Computed values

Q: What does r2SCAN+U give for the (310) surface of TiTaO4 (I41md) (ending in 2 O over TiTa and, on the other side, ending in 2 O over 2 O, TiTa and 2 O)?
A: The mean surface energy γ is 1.29 J/m², the height of occupied surface states above the valence-band maximum (VBM) is 0.80 eV and the mean direction-averaged surface stress (tensile positive) is 1.2 N/m.

Q: What does r2SCAN+rVV10 give for AgCoTe4(20-1) (C2/m) (Te-terminated, with Ag beneath and, on the other side, Te-terminated, with Co beneath)?
A: The mean surface energy γ is 0.66 J/m² and the mean direction-averaged surface stress (tensile positive) is 1.1 N/m.

Task: estimate the r2SCAN+rVV10 result for AlPSe4(103) (P-42c) (terminated by 2 Se, with Al, a half layer of Se and 2 Se beneath and, on the other side, terminated by a half layer of Se, with 2 Se beneath).
Answer: mean surface energy γ 0.32 J/m² and mean direction-averaged surface stress (tensile positive) 0.0 N/m

Q: What does DFT-r2SCAN give for Ti11Se4(001) (C2/m) (Se-terminated, with Ti beneath and, on the other side, terminated by 2 Ti, with Se beneath)?
A: The mean surface energy γ is 1.25 J/m² and the mean direction-averaged surface stress (tensile positive) is 0.0 N/m.